First-principles data

Cd6Ag2Ga in P-3m1; PBEsol; volume of the conventional unit cell: 174.6 Å³; number of atoms in the cell: 9
Mo2O4(P2O7) in P2_1/m; r2SCAN+rVV10; conventional cell volume (30 atoms): 387.6 Å³
CaAgSiGe2 in I4mm; PBEsol; unit cell volume: 197.6 Å³; number of formula units Z: 2
Ir2GaB2 in I4/mmm; PBE; unit cell volume: 116.5 Å³; number of atoms in the cell: 10; volume per atom: 11.65 Å³